* Zn2Ag3CuSi2S8 (P1, No. 1): DFT-HSE06 cell volume 325.5 Å³, number of formula units Z 1